Formula; Space group; Theory; Result
CaLa2Sb2; P4/mbm; r²SCAN+rVV10; total magnetic moment 0.00 μB/formula unit
Cu3Ta7O19; P63/m; HSE06; magnetic moment 0.00 μB/formula unit